Crystal	Symmetry	Functional	Result
cubic SbK3	-	PBE+D3(BJ)	conventional cell volume (16 atoms) 583.1 Å³
CoTe7Se8O32	P1, triclinic	HSEsol	unit cell volume (Z = 1) 730.6 Å³
In2ThCl6	P21/c	r²SCAN+rVV10	unit cell volume (18 atoms) 571.9 Å³
Sr2In3GaO8	R-3m, rhombohedral	MACE-MPA-0 (machine-learned potential)	unit-cell volume (hexagonal axes) 632.4 Å³; number of formula units Z 3